Q: What does HSE06 give for tetragonal Cl₄GaLi [I4̄]?
A: The volume of the unit cell is 351.9 Å³ and the number of atoms in the cell is 12.

Task: estimate the r2SCAN result for orthorhombic KO₂ [Immm].
Answer: volume of the unit cell 100.8 Å³ and number of formula units Z 2

Task: estimate the revPBE result for B2 AlNi.
Answer: volume of the unit cell 24.66 Å³ and number of formula units Z 1

Task: estimate the r2SCAN result for trigonal F₉MnTi₂ [P3̄m1].
Answer: volume of the unit cell 184.1 Å³ and number of formula units Z 1

Task: estimate the PBEsol result for monoclinic N₈Nb₇Zr [P2/m].
Answer: volume of the unit cell 170.4 Å³ and number of atoms in the cell 16

Task: estimate the GFN1-xTB (tight binding) result for tetragonal BrCl₂Cu₃ [I4/mmm].
Answer: volume of the unit cell (Z = 2) 213.5 Å³

Task: estimate the r2SCAN result for rhombohedral Ca₂Ga₃Ir [R3̄m].
Answer: volume of the unit cell (hexagonal axes) 337.1 Å³ and number of formula units Z 3

Q: What does r2SCAN give for ideal β-cristobalite GeO₂?
A: The volume of the unit cell (Z = 8) is 498.5 Å³.

Task: estimate the PBEsol result for tetragonal AuBa₂P [I4/mmm].
Answer: volume of the unit cell (Z = 2) 231.2 Å³ and volume per atom 28.90 Å³

Task: estimate the r2SCAN result for Lu2HfO4S [Cmcm].
Answer: volume of the unit cell (32 atoms) 439.7 Å³

Q: What does PBEsol give for monoclinic CdMgTe₂ [Cm]?
A: The volume of the unit cell is 540.0 Å³ and the number of formula units Z is 4.

Task: estimate the r2SCAN result for rhombohedral Ba₂O₆PoTi [R3̄].
Answer: volume of the unit cell (hexagonal axes) 443.1 Å³ and number of atoms in the cell 30

Q: What does PET-OMat-S (machine-learned potential) give for LiHgSeI [R3m]?
A: The volume of the unit cell (hexagonal axes, Z = 3) is 383.0 Å³.

Task: estimate the PET-OMat-S (machine-learned potential) result for delafossite InCuO2 [R-3m].
Answer: volume of the unit cell (hexagonal axes) 170.9 Å³ and number of formula units Z 3

Q: What does PET-OMAD-S (machine-learned potential) give for tetragonal LaNi₂P₂ [I4/mmm]?
A: The volume of the unit cell is 149.2 Å³ and the number of formula units Z is 2.

Task: estimate the HSE06 result for tetragonal Br₄CsInK₂ [I4/mmm].
Answer: volume of the unit cell 652.3 Å³ and number of atoms in the cell 16

Task: estimate the HISS result for orthorhombic BiHgSbSn [I2₁2₁2₁].
Answer: volume of the unit cell (16 atoms) 570.1 Å³ and volume per atom 35.63 Å³

Task: estimate the PBEsol result for rhombohedral Ba₃O₉Sc₄ [R3̄].
Answer: volume of the unit cell (hexagonal axes, 48 atoms) 680.2 Å³

Q: What does r2SCAN give for tetragonal Ag₂AsCuS₄ [I4̄]?
A: The volume of the unit cell (Z = 2) is 335.7 Å³ and the volume per atom is 20.98 Å³.

Task: estimate the PBEsol result for orthorhombic GaNiRuSi [Pmmm].
Answer: volume of the unit cell (4 atoms) 49.00 Å³

Task: estimate the HSE06 result for tetragonal CoHf₅ [P4/mmm].
Answer: volume of the unit cell 121.3 Å³ and number of formula units Z 1

Task: estimate the r²SCAN+D3(BJ) result for cubic RhSbZn [F4̄3m].
Answer: volume of the unit cell 220.8 Å³ and number of formula units Z 4

Task: estimate the PBEsol result for RbTlAu2I4 [I222].
Answer: volume of the unit cell 604.9 Å³ and number of formula units Z 2

Task: estimate the r2SCAN result for CuSn2S4 [Fd-3m].
Answer: volume of the unit cell (56 atoms) 1187 Å³ and volume per atom 21.20 Å³